First-principles data

When Li3Fe(CO3)(PO4) in P2_1/m, no. 11 is calculated with r²SCAN+U, the mean Bader basin volume (Li) is 3.4 Å³, the mean Bader basin volume (Fe) is 9.9 Å³, the mean Bader basin volume (C) is 3.3 Å³, the mean Bader basin volume (P) is 2.8 Å³ and the mean Bader basin volume (O) is 15.2 Å³.

When V5W4Zn in P4/mmm, no. 123 is calculated with DFT (r2SCAN), the mean Bader basin volume (V) is 10.5 Å³, the mean Bader basin volume (W) is 18.9 Å³ and the mean Bader basin volume (Zn) is 15.3 Å³.

We ran r²SCAN+rVV10 on Ba3PdP in P21/c and found that its mean Bader basin volume (Ba) is 31.8 Å³, its mean Bader basin volume (Pd) is 39.1 Å³ and its mean Bader basin volume (P) is 40.1 Å³.

When In2O3 in R-3, no. 148 is calculated with DFT (r2SCAN), the mean Bader basin volume (In) is 12.4 Å³ and the mean Bader basin volume (O) is 14.2 Å³.

When LaPtAs in P6_3/mmc, no. 194 is calculated with DFT (r2SCAN), the mean Bader basin volume (La) is 20.9 Å³, the mean Bader basin volume (Pt) is 24.7 Å³ and the mean Bader basin volume (As) is 22.1 Å³.

When Ti3PO in Cmcm is calculated with DFT (r2SCAN), the mean Bader basin volume (Ti) is 10.8 Å³, the mean Bader basin volume (P) is 20.3 Å³ and the mean Bader basin volume (O) is 10.2 Å³.

When La3Mg3Ru2 in C2/m, no. 12 is calculated with DFT (r2SCAN), the mean Bader basin volume (La) is 27.0 Å³, the mean Bader basin volume (Mg) is 19.9 Å³ and the mean Bader basin volume (Ru) is 33.1 Å³.

We ran DFT (r2SCAN) on Ni2NbSn in P6_3/mmc, no. 194 and found that its mean Bader basin volume (Ni) is 13.3 Å³, its mean Bader basin volume (Nb) is 14.5 Å³ and its mean Bader basin volume (Sn) is 18.2 Å³.

When RbCuRuF6 in C2/c, no. 15 is calculated with DFT (r2SCAN), the mean Bader basin volume (Rb) is 29.6 Å³, the mean Bader basin volume (Cu) is 9.1 Å³, the mean Bader basin volume (Ru) is 12.3 Å³ and the mean Bader basin volume (F) is 14.6 Å³.

We ran DFT (r2SCAN) on Ca2IrBiN in P4/mmm, no. 123 and found that its mean Bader basin volume (Ca) is 14.0 Å³, its mean Bader basin volume (Ir) is 27.1 Å³, its mean Bader basin volume (Bi) is 41.0 Å³ and its mean Bader basin volume (N) is 13.3 Å³.

When BaBi3 in Pm-3m, no. 221 is calculated with r²SCAN+rVV10, the mean Bader basin volume (Ba) is 26.3 Å³ and the mean Bader basin volume (Bi) is 35.7 Å³.

When CuAuSe2S2 in P2_1/m, no. 11 is calculated with DFT (r2SCAN), the mean Bader basin volume (Cu) is 14.3 Å³, the mean Bader basin volume (Au) is 21.1 Å³, the mean Bader basin volume (Se) is 24.0 Å³ and the mean Bader basin volume (S) is 22.2 Å³.